Simulation summary

We ran r2SCAN+rVV10 on ThCoSn [P-62m] and found that its bulk elastic modulus is 121 GPa.